{"formula": "WCu2Se4", "sg": "#111", "xc": "r2SCAN+rVV10 and r2SCAN", "frequency of the most intense IR-active phonon [cm-1]": 304, "integrated IR intensity (strongest peak) [km/mol]": 173, "sum of infrared (IR) band intensities [km/mol]": 218, "highest LO frequency of the IR-active modes [cm-1]": 309}
{"formula": "Ba4NaB3N6", "sg": "#229", "xc": "r²SCAN", "frequency of the most intense IR-active phonon [cm-1]": 1655, "integrated IR intensity (strongest peak) [km/mol]": 6246, "sum of infrared (IR) band intensities [km/mol]": 11284, "highest LO frequency of the IR-active modes [cm-1]": 1687}